BaSr2Al2Sn2 (Immm, orthorhombic)
functional: r2SCAN
real part of the relative permittivity at 633 nm: 11
Im(ε) at 633 nm: 16

Li2RhPtCd2In2 (P-4m2)
functional: r2SCAN
real part of the relative permittivity at 633 nm: -6.9
Im(ε) at 633 nm: 6.7

La2Ni4Ge3As (P4mm, tetragonal)
functional: r2SCAN
real part of the relative permittivity at 633 nm: 1.2
Im(ε) at 633 nm: 15

RuAgP (P4/nmm, tetragonal)
functional: r2SCAN
real part of the relative permittivity at 633 nm: 21
Im(ε) at 633 nm: 22

Ca2Ni4GaSi3 (P-4m2)
functional: r2SCAN
real part of the relative permittivity at 633 nm: -5.2
Im(ε) at 633 nm: 11

CaCu4Ga (P-6m2)
functional: r2SCAN
real part of the relative permittivity at 633 nm: -11
Im(ε) at 633 nm: 7.2

Ti4Ru5Ga (P4/mmm, tetragonal)
functional: r2SCAN
real part of the relative permittivity at 633 nm: 25
Im(ε) at 633 nm: 32

Pt3In2Sb (Cmcm)
functional: r2SCAN
real part of the relative permittivity at 633 nm: -6.6
Im(ε) at 633 nm: 12

Hf4PdAu (P4/mmm, tetragonal)
functional: r2SCAN
real part of the relative permittivity at 633 nm: 3.4
Im(ε) at 633 nm: 24

Sr5AuZn4 (P4/mmm, tetragonal)
functional: r2SCAN
real part of the relative permittivity at 633 nm: -5.3
Im(ε) at 633 nm: 9.4

BaRh6Ge3Si (P-6m2, hexagonal)
functional: r2SCAN
real part of the relative permittivity at 633 nm: 0.50
Im(ε) at 633 nm: 25

Y2Pd2Ge (C2/c, monoclinic)
functional: r2SCAN
real part of the relative permittivity at 633 nm: -0.26
Im(ε) at 633 nm: 18